Computed values

Within PBE+D3, monoclinic lanthanum orthoborate is found to have a unit cell volume of 128.7 Å³, a number of formula units Z of 2 and a volume per atom of 12.87 Å³. dimanganese silicate (I4̄2m) was studied in PET-OMat-S (machine-learned potential) (remark: not the ground state), where its unit cell volume equals 199.6 Å³, its number of formula units Z equals 2 and its volume per atom equals 14.26 Å³.